Calculated properties

Within r²SCAN, against HSE06's band edges, Na on the Ba site in NZP-type BaTi4(PO4)6 is found to have a defect's acceptor level, above the valence-band top of 1.01 eV, a defect's deepest level, from the nearer band edge of 1.01 eV, a peak of the defect's emission of 2.42 eV and a defect's classical barrier to capture of 1.21 eV.
Cd on the In site in WZ InAs was studied in a hydrogen-like model (on r²SCAN's band mass) (remark: a hydrogen-like estimate), where its defect's acceptor level, above the valence-band top equals 0.04 eV and its defect's deepest level, from the nearer band edge equals 0.04 eV.